DFT results

trigonal Mn₂Pd₅Co [P3m1] / DFT (r2SCAN) / formation energy: -0.16 eV/atom
orthorhombic Pr₂Co₂Al(011) surface [Immm], non-spin-polarized / DFT-PBEsol / work function: 2.87 eV
monoclinic In₃AlBi₄ [Pm], keeping the In₃AlSb₄ lattice / DFT (r2SCAN) / calculated band gap: 0.00 eV
monoclinic PtCo₄Pd [P2/m], keeping the MnCo₄Pd lattice / PBEsol+DMFT / largest lasting moment of a d shell in the paramagnet: 1.166 μB / largest instantaneous moment of a d shell: 1.750 μB / mass enhancement of the quasiparticles: 2.830